{"formula": "ThRu2B2C", "sg": "I4/mmm", "xc": "r²SCAN", "unit cell volume [Å³]": 154.1, "number of atoms in the cell": 12}
{"formula": "CuFeSb", "sg": "R3m", "xc": "SevenNet-l3i5 (machine-learned potential)", "unit-cell volume (hexagonal axes, 18 atoms) [Å³]": 298.1}
{"formula": "CsCoS2", "sg": "Immm", "xc": "HSE", "unit-cell volume [Å³]": 489.5, "number of atoms in the cell": 16}
{"formula": "Ni2Au2CdGe", "sg": "P-6m2", "xc": "PET-OMat-S (machine-learned potential)", "cell volume (6 atoms) [Å³]": 93.08}
{"formula": "MoMg6", "sg": "Fm-3m", "xc": "HSE", "conventional cell volume (Z = 4) [Å³]": 610.8}
{"formula": "Co5Ni", "sg": "P4/mmm", "xc": "AM05", "unit cell volume (6 atoms) [Å³]": 61.95, "volume per atom [Å³]": 10.32}
{"formula": "full-Heusler MnCo2Si", "xc": "PET-OMat-S (machine-learned potential)", "conventional cell volume [Å³]": 178.6, "number of atoms in the cell": 16, "volume per atom [Å³]": 11.16}
{"formula": "VNi", "sg": "P2/m", "xc": "SevenNet-l3i5 (machine-learned potential)", "cell volume V [Å³]": 70.85, "number of formula units Z": 3, "volume per atom [Å³]": 11.81}